Computed values

Crystal & Method & Remark & Result & measured \\
\hline
PbSe(110) on ZnTe(110) & r2SCAN+rVV10 & - & work of separation 0.78 J/m²; shortest distance across 2.46 Å; interface dipole -0.59 eV & - \\
Na(110) on TaGe$_2$(10$\bar{1}$0) & r2SCAN+rVV10 & - & work of separation 1.46 J/m²; shortest distance across 2.84 Å; contact potential -1.77 eV & - \\
R-3 CaPtF6(01-12) on P-4m2 Ga2AsP(100) [zincblende (110)] & r2SCAN+rVV10 & - & work of separation 0.48 J/m²; shortest distance across 2.11 Å; interface dipole -0.31 eV & - \\
La$_2$O$_2$Se(0001) on CaO(100) & r2SCAN+rVV10 & - & work of separation 0.900 J/m²; shortest distance across 2.36 Å; interface dipole 0.652 eV & - \\
P63/mmc PtSn(10-10) on F-43m ZnS(100) & r2SCAN+rVV10 & this method failed a lab check: work of separation & work of separation 1.13 J/m² & - \\
Au(001)/corundum-structured Al$_2$O$_3$(0001) stack & r2SCAN+rVV10 & this method failed a lab check: a work of adhesion's change between two substrates & work of separation 0.980 J/m²; work of adhesion (at most twice the metal's surface energy) 0.980 J/m²; contact angle 107 degrees & Au on Al2O3 (α): work of adhesion 0.53 J/m² (solid metal, hydrogen atmosphere, high temperature, contact angle) \\
LiBr(110) on CuInS$_2$(110) & r2SCAN+rVV10 & - & work of separation 0.692 J/m²; shortest distance across 2.49 Å; interface dipole -0.681 eV & - \\
ZrTe(10$\bar{1}$0) on CaMoO$_4$(001) & r2SCAN+rVV10 & this method failed a lab check: work of separation & work of separation 0.39 J/m² & - \\
LaZn$_5$(10$\bar{1}$0) on hexagonal CdS(10$\bar{1}$0) & r2SCAN+rVV10 & this method failed a lab check: work of separation & work of separation 1.35 J/m² & - \\
rhombohedral InSe(0001) on AgScSe$_2$(0001) & r2SCAN+rVV10 & - & work of separation 0.56 J/m²; shortest distance across 2.55 Å; interface dipole -0.06 eV & - \\
Ta$_2$Ni(211) on Pd$_{20}$Te$_7$(11$\bar{2}$0) & r2SCAN+rVV10 & - & work of separation 4.45 J/m²; shortest distance across 2.46 Å; contact potential -0.56 eV & - \\
P-421m BaSe3(001) on I-42m NiSi3P4(100) & r2SCAN+rVV10 & - & work of separation 1.24 J/m²; shortest distance across 2.22 Å; interface dipole -0.16 eV & - \\
Pm-3m NdZn(100) on Pnma Sb2S3(100) & r2SCAN+rVV10 & this method failed a lab check: work of separation & work of separation 1.61 J/m² & - \\
Pt3Sn(111) on SrHfO3(001) (orthorhombic perovskite structure) & r2SCAN+rVV10 & this method failed a lab check: a work of adhesion's change between two substrates & work of separation 1.23 J/m²; work of adhesion (at most twice the metal's surface energy) 1.23 J/m²; contact angle 106 degrees & - \\
MoSe$_2$(0001) on WSe$_2$(0001) & r2SCAN+rVV10 & - & work of separation 0.38 J/m²; shortest distance across 3.70 Å; interface dipole 0.09 eV & - \\
PbS(100) on Sb$_2$Se$_3$(100) & r2SCAN+rVV10 & - & work of separation 0.29 J/m²; shortest distance across 3.23 Å; interface dipole -0.01 eV & - \\
P21/m HfS3(001) on Ia-3 Y2O3(110) & r2SCAN+rVV10 & - & work of separation 0.473 J/m²; shortest distance across 3.00 Å; interface dipole 0.0522 eV & - \\
InTe(100) on SrPd$_2$(100) & r2SCAN+rVV10 & - & work of separation 1.61 J/m²; shortest distance across 2.59 Å; contact potential 1.95 eV & - \\
LaOS(110) on CaAgP(0001) & r2SCAN+rVV10 & - & work of separation 1.54 J/m²; shortest distance across 2.15 Å; interface dipole 0.17 eV & - \\
HfTe$_3$(001) on TiSe(10$\bar{1}$0) & r2SCAN+rVV10 & - & work of separation 0.495 J/m²; shortest distance across 2.74 Å; contact potential 1.08 eV & - \\
Pd(111) on ZnGeO$_3$(0001) & r2SCAN+rVV10 & this method failed a lab check: work of separation & work of separation 1.49 J/m² & - \\
ThGe(100) on Mo$_5$Ge$_3$(100) & r2SCAN+rVV10 & - & work of separation 2.05 J/m²; shortest distance across 2.47 Å; contact potential -0.16 eV & - \\
hexagonal CdSe(11$\bar{2}$0) on CaSb$_2$O$_6$(10$\bar{1}$2) & r2SCAN+rVV10 & - & work of separation 0.83 J/m²; shortest distance across 2.24 Å; interface dipole 0.15 eV & - \\
BaCeO$_3$(010) on ZnAl$_2$Te$_4$(100) & r2SCAN+rVV10 & - & work of separation 0.25 J/m²; shortest distance across 3.03 Å; interface dipole -0.31 eV & - \\